Computed values

Formula	Space group	Theory	Remark	Result
Rb2ZnGeS4	I-42m	DFT (LDA)	-	volume of the unit cell (Z = 2) 371.6 Å³; volume per atom 23.22 Å³
trirutile O6Ta2V	-	r2SCAN+rVV10	-	conventional cell volume 205.9 Å³; number of atoms in the cell 18
CrLiRu2	Fm-3m, #225	MACE-MPA-0 (machine-learned potential)	-	unit-cell volume (Z = 4) 196.8 Å³
bcc argon	-	rVV10	-	unit-cell volume (2 atoms) 69.06 Å³
F3Pb	P2/c, #13	HSE06+D3	-	unit cell volume (Z = 4) 223.4 Å³
AlGa2Sb3	Imm2, #44	DFT (PBEsol)	-	unit cell volume 344.9 Å³; number of formula units Z 2
Cu4Ge	P4/nbm, #125	DFT (r2SCAN)	-	volume of the conventional unit cell 133.8 Å³; number of formula units Z 2
NbCoIr	P63/mmc	DFT (r2SCAN)	-	unit cell volume (Z = 2) 83.64 Å³
CsLiLa2Se4	Cmcm	r2SCAN+rVV10	-	conventional cell volume 989.8 Å³; number of atoms in the cell 32; volume per atom 30.93 Å³
GeTi2	P4/nmm, #129	hybrid DFT (HSE06)	-	cell volume 96.67 Å³; number of formula units Z 2; volume per atom 16.11 Å³
Au3Mn2Pd3	Pmmm, #47	MACE-MPA-0 (machine-learned potential)	-	cell volume V (Z = 1) 129.7 Å³
Au2MoO4	C222, #21	r2SCAN+rVV10	-	cell volume (Z = 2) 217.4 Å³
orthorhombic sodium fluoborate	-	DFT (PBEsol)	-	cell volume V 291.9 Å³; number of formula units Z 4
Lu3GaC2F4	Cm	DFT (PBEsol)	doubtful: two programs disagree under PBEsol	unit cell volume 300.1 Å³; number of formula units Z 2
InPbTi2	P4/mmm, #123	DFT (r2SCAN)	-	unit-cell volume 81.00 Å³; number of formula units Z 1
AgBe3CoCu5	P4mm, #99	DFT (r2SCAN)	-	cell volume (10 atoms) 106.8 Å³
As4SbY5	Immm, #71	MS-PBEl	-	unit cell volume (20 atoms) 517.2 Å³
CaGa2In2Ti2	Imm2, #44	DFT (r2SCAN)	-	volume of the unit cell (Z = 2) 279.7 Å³
SrCuH3	Cmc21	mBEEF	-	cell volume 255.4 Å³; number of formula units Z 4
La7RhCl12	R-3	r2SCAN+rVV10	-	unit cell volume (hexagonal axes, 60 atoms) 2013 Å³; volume per atom 33.55 Å³
TaNbO5	Pnma	DFT (r2SCAN)	-	volume of the unit cell (28 atoms) 500.4 Å³; volume per atom 17.87 Å³
calcium dihydride	Fm-3m, #225	DFT (PBE)	-	cell volume V (Z = 4) 159.7 Å³
CuGdSb	P63/mmc, #194	PET-OMat-S (machine-learned potential)	-	unit cell volume 135.9 Å³; number of atoms in the cell 6
NaScTe2	R-3m, #166	hybrid DFT (HSE06)	-	unit-cell volume (hexagonal axes) 346.9 Å³; number of formula units Z 3
F6RaSe	R-3m, #166	DFT (r2SCAN)	-	unit cell volume (hexagonal axes) 377.0 Å³; number of formula units Z 3
h-zirconium ruthenium phosphide	P-62m, #189	DFT (r2SCAN)	-	cell volume V (Z = 3) 137.0 Å³
PtSe6TiV	Cm, #8	rev-vdW-DF2	-	volume of the conventional unit cell (Z = 2) 382.1 Å³; volume per atom 21.23 Å³
AlHfSc14	Amm2, #38	DFT (r2SCAN)	-	cell volume 768.6 Å³; number of atoms in the cell 32
Cu4NbO12Ta3	C2, #5	r2SCAN+D3(BJ)	-	volume of the conventional unit cell 534.7 Å³; number of formula units Z 2
In2Mg3S6	C2/m, #12	DFT (PBEsol)	-	conventional cell volume (22 atoms) 438.7 Å³
Al2NiOs	P4/mmm, #123	PET-OMAD-S (machine-learned potential)	-	unit cell volume 50.58 Å³; number of formula units Z 1
MoW2	Cmmm, #65	MACE-MPA-0 (machine-learned potential)	-	conventional cell volume 190.8 Å³; number of atoms in the cell 12